Simulation summary

Calculations on CuAl2-type Mn2B with optB88-vdW yield a unit cell volume of 106.2 Å³ and a number of atoms in the cell of 12.

With DFT (r2SCAN), we obtain for Ca2Sb2O7 (space group Imma) a unit cell volume of 559.7 Å³ and a number of formula units Z of 4.

Calculations on Al4P3As (space group Cm, no. 8) with GFN1-xTB (tight binding) yield a unit cell volume of 342.9 Å³ and a number of formula units Z of 2.

With GFN1-xTB (tight binding), we obtain for ordered Sn0.125Ge0.875 (space group I-42m, no. 121) a unit cell volume of 308.9 Å³ and a number of atoms in the cell of 16.

Calculations on TlInP2Se6 (space group P-1, no. 2) with hybrid DFT (HSE06) (remark: it relaxed far from the starting structure) yield a unit cell volume of 604.8 Å³ and a number of formula units Z of 2.

Calculations on V6MoSi (space group Pm-3, no. 200) with DFT (r2SCAN) yield a unit cell volume of 107.5 Å³ and a number of formula units Z of 1.

With DFT (LDA), we obtain for LiCa (space group Pm-3m, no. 221) a unit cell volume (2 atoms) of 57.66 Å³ and a volume per atom of 28.83 Å³.

With BEEF-vdW, we obtain for GaSn2Bi (space group I-42d, no. 122) a unit cell volume of 582.2 Å³ and a number of atoms in the cell of 16.

With DFT (r2SCAN), we obtain for CdHgSe2 (space group R3m) a unit cell volume (hexagonal axes, 12 atoms) of 351.5 Å³ and a volume per atom of 29.29 Å³.

With DFT-PBE, we obtain for CuAl2-type FeSn2 a unit cell volume of 229.8 Å³ and a number of atoms in the cell of 12.

With PET-OMAD-S (machine-learned potential), we obtain for ordered In0.5Al0.5N (space group P3m1, no. 156) a unit cell volume (12 atoms) of 155.0 Å³.

With r²SCAN+SOC, we obtain for SrInZn2Ga (space group Imm2, no. 44) a unit cell volume (10 atoms) of 218.4 Å³.

With DFT-PBE, we obtain for ordered Zr0.5Hf0.5Si (space group Pmmn, no. 59) a unit cell volume of 144.6 Å³ and a number of atoms in the cell of 8.

With DFT (r2SCAN), we obtain for TiTaCr (space group P4122, no. 91) a unit cell volume (Z = 4) of 188.8 Å³.

With DFT (r2SCAN), we obtain for DyIn3O6 (space group I212121, no. 24) a unit cell volume (Z = 8) of 1084 Å³ and a volume per atom of 13.55 Å³.

With PET-OMAD-S (machine-learned potential), we obtain for Ga6NP4As (space group R3) a unit cell volume (hexagonal axes, 36 atoms) of 672.2 Å³.

With DFT-PBE, we obtain for KCaGeSe3 (space group Cm, no. 8) a unit cell volume of 742.6 Å³ and a number of atoms in the cell of 24.

Calculations on PbIn2ZrO6 (space group R32, no. 155) with DFT (r2SCAN) yield a unit cell volume (hexagonal axes) of 407.5 Å³ and a number of atoms in the cell of 30.

With r²SCAN+SOC, we obtain for YTlGeI6 (space group P312, no. 149) a unit cell volume (9 atoms) of 393.2 Å³.

With rev-vdW-DF2, we obtain for BaPbN2C2S2Cl2 (space group Pm) a unit cell volume (10 atoms) of 217.3 Å³ and a volume per atom of 21.73 Å³.

Calculations on OsPAs (space group Pmn21, no. 31) with MACE-MPA-0 (machine-learned potential) yield a unit cell volume (6 atoms) of 95.93 Å³.

With hybrid DFT (HSE06), we obtain for Y10PN (space group P2/m, no. 10) a unit cell volume of 352.0 Å³, a number of formula units Z of 1 and a volume per atom of 29.33 Å³.

With r²SCAN+rVV10, we obtain for chalcopyrite CuInSe2 a unit cell volume of 387.2 Å³ and a number of atoms in the cell of 16.

Calculations on TaVO5 (space group C2/m, no. 12) with PET-OMat-S (machine-learned potential) yield a unit cell volume (28 atoms) of 472.4 Å³.